| Crystal | Symmetry | System | Functional | Remark | Result |
|---|---|---|---|---|---|
| Ir2FeAl | P4/mmm, #123 | - | r2SCAN meta-GGA | - | magnetization M 1.11 μ_B/atom |
| K2Fe(SO4)2·6H2O | P21/c | - | r2SCAN+U | - | C46 -0.3 GPa |
| ScHfTi | P-6m2, #187 | - | r2SCAN meta-GGA | - | imaginary part of the interband dielectric function at 3 eV 15; imaginary part of the interband dielectric function at 5 eV 6.7 |
| CaGa2Te4 | I422 | - | r2SCAN+rVV10 | - | V/N 30.9 Å3/atom |
| Ce2PuN4 | Pbam, #55 | - | r2SCAN meta-GGA | - | electron effective mass along c 2.8 mₑ; electron effective mass along [100] 14 mₑ; me* along b 49 mₑ |
| MnSi2 | Fddd | - | r2SCAN meta-GGA | - | shear modulus 123 GPa; Young's modulus E 298 GPa |
| Zr5AgSn3 | P63/mcm, #193 | - | HSE06 hybrid DFT | - | density of states N(E) averaged over approximately EF ± 0.4 eV 0.532 states/eV per atom; Hill shear modulus 61.15 GPa; Hill-averaged Young's modulus 156.3 GPa; elastic constant C11 214.7 GPa; elastic constant C12 87.90 GPa; elastic constant C13 58.42 GPa |
| InGaSb2 | Pm, #6 | neutral In monovacancy (site 3 of 3), 24-atom cell, from the pure elements | DFT-LDA | doubtful: it includes the strain energy of another functional's geometry | formation energy E_f 2.25 eV |
| Rb3PaNp3S8 | R-3m, #166 | - | r2SCAN+rVV10 | - | magnetization 0.33 T |
| β-CaB4O7 | - | Ca monovacancy | r2SCAN with HSE06 band edges | - | ε(-1/-2) − Ev 2.15 eV; Ec − ε(-1/-2) 6.43 eV |
| WB2 | R-3m | - | GGA-PBEsol | - | density of states N(E) averaged over approximately EF ± 0.4 eV 0.275 states/eV per atom |
| FePd5 | Cmmm, #65 | (010)-oriented surface | r2SCAN meta-GGA | - | surface energy σ 1.64 J/m2 |
| Pb4SiGe3 | P3m1, #156 | on the lattice of Sn4SiGe3 | r2SCAN meta-GGA | - | density of states N(E) averaged over approximately EF ± 0.2 eV 0.101 states/eV per atom |
| PtIn4Ga | I41/amd, #141 | - | r2SCAN meta-GGA | - | ΔHf -0.32 eV per atom |
| Ba2PtBi6 | P-3m1, #164 | - | r2SCAN+rVV10 | - | imaginary part of the interband dielectric function at 0.5 eV 83; imaginary part of the interband dielectric function at 0.75 eV 52; imaginary part of the interband dielectric function at 1 eV 50; imaginary part of the interband dielectric function at 1.25 eV 35; imaginary part of the interband dielectric function at 1.5 eV 27; imaginary part of the interband dielectric function at 2 eV 20 |
| SrCu3Pd4O12 | Im-3, #204 | - | r2SCAN+U | - | intensity reflection coefficient at 450 nm 42 %; intensity reflection coefficient at 550 nm 41 %; intensity reflection coefficient at 633 nm 39 %; intensity reflection coefficient at 650 nm 39 % |
| TaVPt2 | Cmmm | - | r2SCAN+SOC | - | magnetocrystalline anisotropy constant 0.66 MJ/m³; magnetocrystalline energy 0.25 meV per magnetic atom |
| Ni4AgIn | F-43m, #216 | - | r2SCAN meta-GGA | - | CIELAB lightness 83; redness (a*) -1; colour coordinate b* 9; CIELAB chroma C* 9 |
| Cs2InPuCl6 | P21/c, #14 | - | r2SCAN+U | - | μ_Pu 4.72 Bohr magnetons |
| CdBeTe2 | P-4m2, #115 | - | r2SCAN and r2SCAN+rVV10 | - | εs 9.9 |
| AgRuF6 | P-31c, #163 | - | r2SCAN meta-GGA | - | E above hull 0.0 meV atom⁻¹; cohesion energy 3.65 eV per atom; crystal density 4.56 g/cm³ |
| FeAl5 | Pmma | - | r2SCAN meta-GGA | - | CIELAB lightness 83; redness (a*) 1; colour coordinate b* -4; CIELAB chroma C* 4 |
| Rb2Bi2O5 | P1, #1 | - | r2SCAN shifted to the HSE06 gap | - | n(0) 1.91; ε∞ 3.65; RI at 589 nm 1.99; long-wavelength birefringence 0.103; double refraction for 589 nm light 0.126; Abbe value 14 |
| Ra2SiSe2S2 | P21/m, #11 | - | r2SCAN+rVV10 | - | principal EFG component Vzz at the Si site -1.20 ×10²¹ V/m²; Si-site field-gradient asymmetry parameter 0.89; principal EFG component Vzz at the S site 9.78 ×10²¹ V/m²; S-site field-gradient asymmetry parameter 0.06; S quadrupolar coupling magnitude 16.4 MHz; highest S NQR frequency 8.21 MHz |